Computed values

Calculations on KLi6PtO6 [#166] with r2SCAN yield a mean local plus induced spin moment per Pt atom of 1 μB.
Calculations on RbMn(NO2)3 [#146] with r2SCAN+U yield a mean local plus induced spin moment per Mn atom of 5 μB.
Calculations on VIrGa [#63] with r2SCAN (remark: The state that began with all its spins parallel has lost its moments, and lies 33 meV per spin above this order in r2SCAN, which is far less than parallel spins do in the model. So its spins don't follow the model, and none of these values can be relied on) yield a mean local plus induced spin moment per V atom of 1.14 μB.
Calculations on AgPd(CO3)2 [P-1] with r2SCAN yield a mean local plus induced spin moment per Pd atom of 1 μB.
With r2SCAN+U, we obtain for Ba2CuMoO6 [I4/mmm] a mean local plus induced spin moment per Cu atom of 1 μB.